TiV3O8 in Cc by r²SCAN+U => computed electronic band gap 0.39 eV